Calculated properties

Task: estimate the r2SCAN result for Sr8Be2GeSi5B4O28 (space group P1).
Answer: net magnetic moment μ 0.00 μ_B/atom

Q: What does PBEsol give for TaW3B4 (tantalum tungsten boride) (space group Pmm2)?
A: The net magnetic moment μ is 0.00 μ_B/atom.